Calculations on KNbS2 (P63/mmc) with LAK yield a calculated band gap in LAK of 1.01 eV.